At the r2SCAN level, wolframite-type MgWO4 in P2/c (+1% biaxial strain in the (001) plane, other dimensions held) (remark: doubtful) shows a hole effective mass (harmonic mean over directions) of 2.533 m_0.
According to r2SCAN, ScAu2Al2 in I4/mmm has a Sc 3d contribution to N(EF) in states per eV per Sc atom of 1.02, an Au 5d contribution to N(EF) in states per eV per Au atom of 0.11 and an Al 3p contribution to N(EF) in states per eV per Al atom of 0.52.
According to r2SCAN+rVV10 with HSE06 band edges, C2/m BaBiO3(111) on F-43m GaN(110) has a hole barrier from BaBiO3 into GaN of 0.344 eV and an electron barrier from GaN into BaBiO3 of -2.07 eV.
At the r2SCAN level, CaPdAs in Pnma shows an E_f of -1.04 eV/atom.